Calculated properties

At the r2SCAN level, magnesium hydrogen selenite [#14] shows a shear modulus μ of 27.6 GPa, a Young's modulus E of 68.0 GPa, a Poisson's ratio σ of 0.23, a ρ of 3.51 g/cm3, a bulk modulus under hydrostatic loading of 41.6 GPa and a universal anisotropy of 1.4.

According to r2SCAN, tetragonal BaNi2As2 [I4/mmm] has a root-mean-square displacement of Ba along one axis at 298 K of 0.103 Å, a root-mean-square displacement of Ni along one axis at 298 K of 0.118 Å and a root-mean-square displacement of As along one axis at 298 K of 0.108 Å.

According to r2SCAN+rVV10, C16H18Br2N2Zn [#11] has a magnitude of the Br quadrupole coupling constant of 185 MHz and a highest NQR transition frequency for Br of 92.5 MHz.

At the HSE06 level, Br14 K6 Mn3 [#143] shows a calculated E_g (direct) of 0.70 eV.

At the r2SCAN level, Ge2 La6 Ni1 S14 [#143] (at 600 K) shows a lattice contribution to the thermal conductivity along a within one grain of size 100 nm of 0.71 W m-1 K-1, a b-axis lattice thermal conductivity of a single 100 nm grain of 0.71 W m-1 K-1 and a c-axis lattice thermal conductivity of a single 100 nm grain of 0.83 W m-1 K-1.

At the r2SCAN+rVV10 level, C10H4N4S4 [#14] (at 4 GPa) shows an electron effective mass of 2.18 m_e.

According to r2SCAN with HSE06 band edges, a substitutional Cr impurity at the Nb site (Cr_Nb) in R-diniobium pentoxide has a ZPL (h⁺ capture at q = -1) of 2.35 eV, a d_FC (hole capture, initial charge state -1) of 0.79 eV, a mean phonon energy E_ph for capture of a hole by the -1 charge state of 83 meV, a lower bound on the electron–phonon coupling strength (Huang–Rhys S) for hole capture at defect charge -1 of 9.5, a classical nonradiative hole-trapping barrier (defect charge -1 before capture) of 0.77 eV and an emission maximum assuming radiative hole capture by a center of charge -1 of 1.56 eV.

According to r2SCAN+rVV10, amorphous (Hf0.92Si0.08)O2 (remark: a learned potential made the glass) has a mass density of 8.826 g/cm3, an elastic modulus of 144.925 GPa, an average cation coordination number of 6.145, an average bond length of 2.077 Å and a formation energy of -3.661 eV/atom.